{"formula": "Ag2CuSbS4", "sg": "#82", "xc": "r²SCAN", "bulk elastic modulus [GPa]": 61}